According to DFT-PBEsol, tetragonal PtCu6Zn (#123) has a unit cell volume of 96.53 Å³ and a number of formula units Z of 1.
According to DFT-r2SCAN, cubic Sc4Ga6Al7 (#229) has a unit cell volume (34 atoms) of 589.9 Å³.
According to DFT-r2SCAN, monoclinic RbCr5S8 (#12) has a unit cell volume (Z = 2) of 533.2 Å³ and a volume per atom of 19.04 Å³.
At the N12 level, monoclinic CoNiCu3 (#8) shows a unit cell volume of 110.5 Å³ and a number of atoms in the cell of 10.
At the r2SCAN+rVV10 level, triclinic C5H16Cl2MgO9P2 (#2) shows a unit cell volume (70 atoms) of 690.2 Å³ and a volume per atom of 9.860 Å³.
According to HISS, cubic LiNbIrAl (#216) has a unit cell volume (Z = 4) of 226.6 Å³.
At the PET-OMat-S (machine-learned potential) level, In4AlN5 (I-4m2) shows a unit cell volume (20 atoms) of 296.8 Å³.
According to DFT-HSE06, orthorhombic CsSbO(OH)4 (#23) has a unit cell volume of 254.5 Å³, a number of formula units Z of 2 and a volume per atom of 11.57 Å³.
According to r2SCAN+rVV10, triclinic CoSi(OH)6 (#1) has a unit cell volume of 94.08 Å³ and a number of formula units Z of 1.
At the r2SCAN+rVV10 level, tetragonal PbSnO2Te (#107) shows a unit cell volume (Z = 2) of 194.6 Å³ and a volume per atom of 19.46 Å³.
According to DFT-r2SCAN, K3SrMgSbO6 (C2) has a unit cell volume (24 atoms) of 355.0 Å³.
At the PET-OMat-S (machine-learned potential) level, triclinic Sn3As2SeS5 (#1) shows a unit cell volume of 292.0 Å³ and a number of formula units Z of 1.
At the DFT-PBE level, Hg3PbTe4 (Cm) shows a unit cell volume of 602.8 Å³, a number of formula units Z of 2 and a volume per atom of 37.68 Å³.
According to DFT-r2SCAN, Ta8Ni3Pt (I4/m) has a unit cell volume (Z = 4) of 767.9 Å³.
According to DFT-r2SCAN, tetragonal KAgGaBO4 (#82) has a unit cell volume of 192.2 Å³, a number of atoms in the cell of 16 and a volume per atom of 12.01 Å³.
According to vdW-DF3-opt1, orthorhombic LaAgPdAu (#47) has a unit cell volume (4 atoms) of 82.70 Å³.
At the r2SCAN-L level, monoclinic Au2In (#12) shows a unit cell volume of 240.5 Å³ and a number of formula units Z of 4.
At the rVV10 level, C6H16B2Cl4N2 (P-1) shows a unit cell volume (Z = 1) of 291.1 Å³.
At the r2SCAN+U level, SrLaFe2O6 (P21/m) shows a unit cell volume (20 atoms) of 236.0 Å³ and a volume per atom of 11.80 Å³.
At the DFT-r2SCAN level, cubic Sr2HfPtO6 (#225) shows a unit cell volume of 522.0 Å³ and a number of atoms in the cell of 40.
According to GFN1-xTB (tight binding), trigonal Pb5CdSeTe5 (#156) has a unit cell volume (Z = 1) of 351.7 Å³.
At the HSE12 level, L12 ScIr3 (Pm-3m) shows a unit cell volume (4 atoms) of 59.61 Å³.
At the MS2 level, PbSnTe2 (R-3m) shows a unit cell volume (hexagonal axes, 12 atoms) of 386.0 Å³.
According to r2SCAN+rVV10, Tl2ThBr6 (P21/c) has a unit cell volume of 640.6 Å³ and a number of formula units Z of 2.